GaIn3As4 (Cm); MACE-MPA-0 (machine-learned potential); cell volume V: 453.1 Å³; number of atoms in the cell: 16
Ni2TmSi2 (I4/mmm); r²SCAN; cell volume V: 144.0 Å³; number of atoms in the cell: 10
Pd2Si (P63/mmc); SevenNet-0 (machine-learned potential); cell volume V (Z = 2): 86.50 Å³
MgAgAs-type PtTiGe; PET-MAD-S 1.6 (machine-learned potential); cell volume V: 210.5 Å³; number of atoms in the cell: 12
FeLi2BO4 (Pc); PBE+U; cell volume V: 150.9 Å³; number of formula units Z: 2
diamond cubic Si (Fd-3m); PET-OMat-S (machine-learned potential); cell volume V (8 atoms): 163.4 Å³; volume per atom: 20.42 Å³
CuNbZrLi (Pmm2); SevenNet-l3i5 (machine-learned potential) (remark: doubtful: it relaxed to a cell whose proportions differ from the given one's by over 8%); cell volume V (8 atoms): 134.7 Å³
Sn3GeI8 (R-3m); rVV10; cell volume V (hexagonal axes, 36 atoms): 1457 Å³
perovskite AlTi3C; revPBE; cell volume V: 74.24 Å³; number of formula units Z: 1
Cu2Ge3O8 (C2/m); r²SCAN (remark: not the ground state); cell volume V (26 atoms): 267.8 Å³
NiLa2GeN (P21/m); r²SCAN; cell volume V: 209.1 Å³; number of atoms in the cell: 10
Mo5Ta3 (Imm2); HISS; cell volume V: 259.1 Å³; number of formula units Z: 2
LaZn3As3 (R-3); r²SCAN; cell volume V (hexagonal axes): 953.8 Å³; number of formula units Z: 6
AlGa3Sb4 (Amm2); PET-MAD-S 1.6 (machine-learned potential); cell volume V: 465.3 Å³; number of formula units Z: 2
CdMnCl4 (R-3m); r2SCAN+U+rVV10; cell volume V (hexagonal axes): 428.0 Å³; number of atoms in the cell: 18; volume per atom: 23.78 Å³
Al6Ca5O14 (Cmc21); HSE06; cell volume V (100 atoms): 1276 Å³; volume per atom: 12.76 Å³